Calculated properties

AuY2KTe4 in Cmcm, orthorhombic
functional: r²SCAN+rVV10
tellurium 5s band centre (filled states only, valence band top at zero): -11.06 eV
Te 5p PDOS per atom integrated over occupied states: 4.7
tellurium 5p band centre (filled states only, valence band top at zero): -2.49 eV

TbPr2Tl3S6 in C2/m, monoclinic
functional: r²SCAN+rVV10
sulfur 3p band centre (filled states only, valence band top at zero): -2.43 eV

PbCs2I3Cl in Immm, orthorhombic
functional: r²SCAN+rVV10
iodine 5p band centre (filled states only, valence band top at zero): -1.51 eV
Cl 3p PDOS per atom integrated over occupied states: 5.6
chlorine 3p band centre (filled states only, valence band top at zero): -2.64 eV

Bi4ScPaSr2 in P2/m, monoclinic
functional: r²SCAN+rVV10
bismuth 6s band centre (filled states only, valence band top at zero): -10.23 eV
Bi 6p PDOS per atom integrated over occupied states: 4.1
bismuth 6p band centre (filled states only, valence band top at zero): -1.69 eV

Hg2Ge2AsP3 in C2
functional: r²SCAN
arsenic 4s band centre (filled states only, valence band top at zero): -11.01 eV
As 4p PDOS per atom integrated over occupied states: 3.8
arsenic 4p band centre (filled states only, valence band top at zero): -3.07 eV
P 3p PDOS per atom integrated over occupied states: 3.9
phosphorus 3p band centre (filled states only, valence band top at zero): -3.50 eV

GdCsTe4 in P4/nbm, tetragonal
functional: r²SCAN+rVV10
tellurium 5s band centre (filled states only, valence band top at zero): -11.36 eV
Te 5p PDOS per atom integrated over occupied states: 4.4
tellurium 5p band centre (filled states only, valence band top at zero): -2.85 eV

orthorhombic caesium lead bromide
functional: r²SCAN+rVV10
bromine 4p band centre (filled states only, valence band top at zero): -1.48 eV

Ag2CeCl8 in C2/c, monoclinic
functional: r²SCAN+rVV10
chlorine 3p band centre (filled states only, valence band top at zero): -2.78 eV

NpAuRbSe3 in Cmcm, orthorhombic
functional: r²SCAN+rVV10
neptunium 5f band centre (filled states only, valence band top at zero): -0.84 eV
Se 4p PDOS per atom integrated over occupied states: 4.6
selenium 4p band centre (filled states only, valence band top at zero): -2.35 eV

RbLa2CuSe4 in Cmcm
functional: r²SCAN+rVV10
copper 3d band centre (filled states only, valence band top at zero): -1.52 eV
Se 4p PDOS per atom integrated over occupied states: 4.8
selenium 4p band centre (filled states only, valence band top at zero): -2.31 eV

GaLi3Cs2S4 in Ibam, orthorhombic
functional: r²SCAN
sulfur 3p band centre (filled states only, valence band top at zero): -1.18 eV

Sn2Tl2KBr7 in Imm2, orthorhombic
functional: r²SCAN+rVV10
tin 5s band centre (filled states only, valence band top at zero): -5.63 eV
Sn 5p PDOS per atom integrated over occupied states: 1.6
Br 4p PDOS per atom integrated over occupied states: 5.4
bromine 4p band centre (filled states only, valence band top at zero): -2.71 eV

PaRb2I4Br2 in C2/m, monoclinic
functional: r²SCAN+rVV10
iodine 5p band centre (filled states only, valence band top at zero): -2.75 eV
Br 4p PDOS per atom integrated over occupied states: 5.3
bromine 4p band centre (filled states only, valence band top at zero): -3.42 eV

Li3Ba2US6 in C2/m
functional: r²SCAN+rVV10
sulfur 3p band centre (filled states only, valence band top at zero): -1.92 eV

KLuTa6Cl18 in R3
functional: r²SCAN
tantalum 5d band centre (filled states only, valence band top at zero): -3.27 eV
Cl 3p PDOS per atom integrated over occupied states: 5.4
chlorine 3p band centre (filled states only, valence band top at zero): -4.67 eV

K2NpI4Cl2 in C2/m
functional: r²SCAN+U
iodine 5p band centre (filled states only, valence band top at zero): -1.18 eV
Cl 3p PDOS per atom integrated over occupied states: 5.4
chlorine 3p band centre (filled states only, valence band top at zero): -2.46 eV

AgGdBaTe2Se in Cmcm, orthorhombic
functional: r²SCAN+rVV10
gadolinium 4f band centre (filled states only, valence band top at zero): -5.31 eV
Te 5s PDOS per atom integrated over occupied states: 1.8
tellurium 5s band centre (filled states only, valence band top at zero): -10.49 eV
Te 5p PDOS per atom integrated over occupied states: 4.9
tellurium 5p band centre (filled states only, valence band top at zero): -1.96 eV
Se 4p PDOS per atom integrated over occupied states: 4.9

AuTlI6 in P-1, triclinic
functional: r²SCAN+rVV10
iodine 5p band centre (filled states only, valence band top at zero): -1.85 eV

Tl5BrCl4 in R-3m
functional: r²SCAN+rVV10
chlorine 3p band centre (filled states only, valence band top at zero): -2.37 eV

PaCu2Ba2Se5 in C2/m, monoclinic
functional: r²SCAN+rVV10
protactinium 5f band centre (filled states only, valence band top at zero): -0.99 eV
Se 4p PDOS per atom integrated over occupied states: 4.9
selenium 4p band centre (filled states only, valence band top at zero): -3.42 eV

C10H24Br2GeP2 in C2/c, monoclinic
functional: r²SCAN+rVV10
hydrogen 1s band centre (filled states only, valence band top at zero): -5.49 eV
Br 4p PDOS per atom integrated over occupied states: 5.6
bromine 4p band centre (filled states only, valence band top at zero): -1.12 eV

ThRb2Te3 in C2/m, monoclinic
functional: r²SCAN+rVV10
tellurium 5s band centre (filled states only, valence band top at zero): -9.34 eV
Te 5p PDOS per atom integrated over occupied states: 4.8
tellurium 5p band centre (filled states only, valence band top at zero): -0.95 eV

RbPuBr3 in Pnma
functional: r²SCAN+U
bromine 4p band centre (filled states only, valence band top at zero): -4.98 eV

TcTl2I4Br2 in C2/m, monoclinic
functional: r²SCAN+rVV10
iodine 5p band centre (filled states only, valence band top at zero): -1.69 eV
Br 4p PDOS per atom integrated over occupied states: 5.3
bromine 4p band centre (filled states only, valence band top at zero): -2.27 eV

CH6Cl3PZn in P1, triclinic
functional: r²SCAN+rVV10
hydrogen 1s band centre (filled states only, valence band top at zero): -5.13 eV
Cl 3p PDOS per atom integrated over occupied states: 5.7
chlorine 3p band centre (filled states only, valence band top at zero): -1.33 eV

ordered Cs1.5Na0.5NpS3 in C2/m, monoclinic
functional: r²SCAN+rVV10
sulfur 3p band centre (filled states only, valence band top at zero): -1.77 eV

Tm2GeI2 in R-3m, rhombohedral
functional: r²SCAN+rVV10
iodine 5p band centre (filled states only, valence band top at zero): -3.63 eV

YCsTeSe in R3m, rhombohedral
functional: r²SCAN+rVV10
tellurium 5p band centre (filled states only, valence band top at zero): -1.48 eV
Se 4p PDOS per atom integrated over occupied states: 4.9
selenium 4p band centre (filled states only, valence band top at zero): -2.04 eV

Ag2BaSiSe2S2 in C2, monoclinic
functional: r²SCAN+rVV10
selenium 4p band centre (filled states only, valence band top at zero): -3.52 eV
S 3p PDOS per atom integrated over occupied states: 4.9
sulfur 3p band centre (filled states only, valence band top at zero): -3.83 eV

LaRb3Cl6 in R-3, rhombohedral
functional: r²SCAN+rVV10
chlorine 3p band centre (filled states only, valence band top at zero): -0.56 eV

Bi3CuS5 in C2/m
functional: r²SCAN
sulfur 3p band centre (filled states only, valence band top at zero): -3.37 eV

cubic CsSnBr3 in Pm-3m
functional: r²SCAN+rVV10
bromine 4p band centre (filled states only, valence band top at zero): -4.05 eV